DFT results

DFT-PBEsol run on Ba2ScO3F in P4/nmm, -0.8% uniaxial strain along [001] finished: lowest zone-centre optic mode frequency (negative when imaginary) = 44.90 cm-1
DFT-r2SCAN run on Tm3Ru in Pnma finished: atomic volume = 24.9 Å³/atom
r2SCAN+U run on VSiO(PO₄)₂ in #130, neutral vacant vanadium site, V-rich limit finished: total moment difference (final − initial) = 1 Bohr magnetons
DFT-HSE06 run on Ra₂NpS₆ in #137 finished: computed minimum direct band gap = 2.21 eV